compound	space group	case	theory	remark	result
triclinic C30H40S8	#2	-	r²SCAN+rVV10	-	mh* (17° from a*) 1.7 m_0; mh* (6° from c) 8.9 m_0; mh* (2° from b*) 46 m_0
SrIn2O4	Fd-3m	S substituting for O, 1 in 16	r²SCAN+D3(BJ)-ATM	-	energy of substitution 1.91 eV
orthorhombic Hf3NZr6	#36	-	r2SCAN	-	single-crystal elastic constant C44 57.8 GPa; single-crystal elastic constant C55 59.1 GPa; single-crystal elastic constant C66 55.7 GPa
beta-rubidium carbonate	#62	-	r2SCAN	elastically unstable	single-crystal elastic constant C44 19.4 GPa; single-crystal elastic constant C55 5.5 GPa; single-crystal elastic constant C66 -9.0 GPa
Li2MnRuO6	C2	-	r²SCAN+U	-	E_hull 79 meV atom⁻¹; mass density 4.25 g/cc
T′-La2CuO4	I4/mmm	-0.75% biaxial strain in the (100) plane	r2SCAN	-	lowest optical phonon frequency at Γ (imaginary shown as negative) 126.6 cm-1
ZnBeSe2	I-42d	Se vacancy, in the growth that favours it most	r²SCAN with HSE06 band edges	further charges may be stable	defect formation energy at the valence band maximum (q = +2) -0.45 eV; defect formation energy at the valence band maximum (q = +1) 1.21 eV; defect formation energy at the valence band maximum (q = 0) 2.16 eV; defect formation energy at the valence band maximum (q = -1) 5.21 eV; defect formation energy at the valence band maximum (q = -2) 8.09 eV; defect formation energy at the valence band maximum (q = -3) 11.94 eV
tetragonal As2NbSn2Ti	#99	-	rev-vdW-DF2	-	density of electronic states g(E) within roughly 0.2 eV on either side of the Fermi level 0.346 states/eV per atom